{"formula": "Ti2NiAs", "sg": "P-1", "case": "Pb-for-As substitution, 1 out of 8", "xc": "GGA-PBEsol", "remark": "doubtful: it relaxed to a cell whose proportions differ from the given one's by over 8%", "density of states within about 0.4 eV of the Fermi energy [states/eV per atom]": 0.912}
{"formula": "Y3O3S", "sg": "R-3", "case": "at 300 K", "xc": "r²SCAN", "phononic part of the thermal conductivity for heat flow along the crystallographic a axis [W m⁻¹ K⁻¹]": 14, "LTC along the b-axis [W m⁻¹ K⁻¹]": 14, "c-axis phonon thermal conductivity kph [W m⁻¹ K⁻¹]": 8.8}
{"formula": "Sr4RhNbO8", "sg": "Cmmm", "xc": "GW (G0W0 from r2SCAN)", "calculated smallest valence-to-conduction band separation at the same k-point [eV]": 3.37, "Z_VBM": 0.74, "quasiparticle renormalization factor Z at the CBM": 0.76, "bandgap calculated with spin–orbit coupling (SOC) [eV]": 3.16, "calculated min. direct gap (incl. SOC) [eV]": 3.35}
{"formula": "Ti2NbCo3", "sg": "Imma", "xc": "r²SCAN", "⟨q_Bader⟩(Ti) [e]": 1.33, "⟨q_Bader⟩(Nb) [e]": 0.75, "⟨q_Bader⟩(Co) [e]": -1.14}
{"formula": "ZnPd2PtO6", "sg": "Cmmm", "xc": "r²SCAN", "free-carrier plasma frequency [eV]": 0.51, "vF,rms [×10⁵ m/s]": 1.51, "interconnect figure of merit ρλ [×10⁻¹⁶ Ω m²]": 335, "lowest free-carrier plasma energy [eV]": 0.36, "highest plasma frequency ωp in any direction [eV]": 0.69, "ρλ product along the best axis [×10⁻¹⁶ Ω m²]": 178}
{"formula": "Tl2SrCuCl5", "sg": "Cmc21", "xc": "r2SCAN+rVV10", "barycentre of the filled part of the Cl 3p band referenced to the valence band edge Ev [eV]": -3.69}
{"formula": "non-crystalline Ti0.62Mg0.38O1.62", "xc": "r2SCAN+rVV10", "remark": "a learned potential made the glass", "specific heat capacity in the harmonic approximation at 100 K [J/g·K]": 0.250, "specific heat capacity in the harmonic approximation at 150 K [J/g·K]": 0.419, "specific heat capacity in the harmonic approximation at 200 K [J/g·K]": 0.555, "specific heat capacity in the harmonic approximation at 250 K [J/g·K]": 0.658, "specific heat capacity in the harmonic approximation at room temperature [J/g·K]": 0.733, "specific heat capacity in the harmonic approximation at 400 K [J/g·K]": 0.830}
{"formula": "Ge2TcO6", "sg": "P21/c", "xc": "r²SCAN", "bulk elastic modulus [GPa]": 243}
{"formula": "Y4GaC2Bi", "sg": "P-6m2", "xc": "r²SCAN", "ε2^inter(0.5 eV)": 11, "ε2^inter(0.75 eV)": 12, "ε2^inter(1 eV)": 14, "ε2^inter(1.25 eV)": 19, "ε2^inter(1.5 eV)": 16, "ε2^inter(2 eV)": 14}
{"formula": "Pt2S3Se", "sg": "P2/m", "case": "sheet, 1 layer", "xc": "r2SCAN+D3(BJ)", "energy of cleavage [J/m²]": 0.42}
{"formula": "Cs4Na2BiAs", "sg": "P-6m2", "xc": "r2SCAN with spin–orbit coupling", "spin splitting of the valence band [meV]": 0.00, "CB spin splitting [meV]": 0.00}
{"formula": "calcium-intercalated graphite (CaC6)", "case": "hole-type charge carriers", "xc": "HSE06 with spin–orbit coupling", "thermoelectric power at room temperature and a carrier density of 1e+18 cm⁻³ [μV/K]": -2, "thermoelectric power at room temperature and a carrier density of 1e+19 cm⁻³ [μV/K]": -2, "thermoelectric power at room temperature and a carrier density of 1e+20 cm⁻³ [μV/K]": -2, "thermoelectric power at room temperature and a carrier density of 1e+21 cm⁻³ [μV/K]": -2}
{"formula": "Sr2Fe(BO3)2", "sg": "C2/m", "xc": "r2SCAN+U", "distance to the convex hull [meV per atom]": 0.0, "D_calc [g/cm^3]": 4.53}
{"formula": "Ta2NbRh", "sg": "Fm-3m", "xc": "r²SCAN", "tantalum 5d occupation number per atom": 3.8, "Ta 5d-band center vs. EF (occupied states) [eV]": -2.70, "niobium 4d occupation number per atom": 4.6, "Nb 4d-band center vs. EF (occupied states) [eV]": -2.11, "rhodium 4d occupation number per atom": 8.1, "Rh 4d-band center vs. EF (occupied states) [eV]": -3.75}
{"formula": "MnFe2Te3", "sg": "P21/m", "xc": "r2SCAN+rVV10", "formation energy [eV/atom]": -0.23}
{"formula": "Sc3In", "sg": "Pm-3m", "case": "neutral Sc vacancy, Sc-rich", "xc": "r²SCAN", "unrelaxed E_form [eV]": 1.79, "net moment change [Bohr magnetons]": -3}
{"formula": "MgBeSi2P4", "sg": "I-4", "case": "Al-for-Be substitution, in the growth environment that most promotes this defect", "xc": "r2SCAN with HSE06 band edges", "ΔHf (EF = E_VBM + Eg/2) [eV]": -0.42}
{"formula": "Pb2YSbO6", "sg": "Fm-3m", "xc": "GW (G0W0 from r2SCAN)", "calculated band gap [eV]": 2.99}
{"formula": "BiBO3", "sg": "P21/c", "case": "electron transport", "xc": "r2SCAN with spin–orbit coupling", "thermoelectric power at room temperature and a carrier density of 1e+18 cm⁻³ [μV/K]": -725, "thermoelectric power at room temperature and a carrier density of 1e+19 cm⁻³ [μV/K]": -527, "thermoelectric power at room temperature and a carrier density of 1e+20 cm⁻³ [μV/K]": -332, "thermoelectric power at room temperature and a carrier density of 1e+21 cm⁻³ [μV/K]": -153}
{"formula": "Tl2CdGeTe4", "sg": "I-42m", "xc": "r2SCAN with spin–orbit coupling", "remark": "The undoped crystal's own electrons and holes change the coefficient by 10 μV/K or more up to 10¹⁹ per cm³ at 600 K and up to 10¹⁹ at 900 K, and the second set's often at heavier doping and lower temperature too. Those values, of which some even have their sign reversed, hang on the gap, and on giving electrons and holes the same relaxation time. r2SCAN usually makes a gap too narrow. HSE06 gives these bands a gap of 0.59 eV", "intrinsic carrier concentration ni at room temperature [cm^-3]": 5.7e+15, "intrinsic carrier concentration ni at T = 600 K [cm^-3]": 9.8e+17, "intrinsic carrier concentration ni at T = 900 K [cm^-3]": 7.8e+18}
{"formula": "inverse spinel NiGa2O4", "sg": "Imma", "case": "300 K", "xc": "r2SCAN+U", "3rd-order/2nd-order force ratio in percent for thermal displacements with classical statistics": 16, "4ph percentage of the scattering rate of heat-carrying modes": 3, "coherence contribution to lattice thermal conductivity in percent": 1}
{"formula": "diopside (CaMgSi2O6)", "case": "600 K", "xc": "r²SCAN", "frequency ω at which the normalized cumulative κL of 100 nm grains reaches 50% [1/cm]": 132, "frequency ω at which the normalized cumulative κL of 100 nm grains reaches 90% [1/cm]": 499}
{"formula": "Ca2MgY3Te3Se3", "sg": "Cm", "xc": "r2SCAN+SOC", "remark": "doubtful: it includes the strain energy of another functional's geometry", "mixing energy relative to CaYTeSe and MgYTeSe in the R3m structure [meV per atom]": 9.221}
{"formula": "NaCl (110)/ScAl3N4 (010) [wurtzite (11-20)] junction", "xc": "r2SCAN+rVV10", "work of interfacial separation [J/m²]": 0.753, "shortest nearest-neighbour distance across the interface [Å]": 2.28, "dipole potential step across the interface [eV]": -0.699}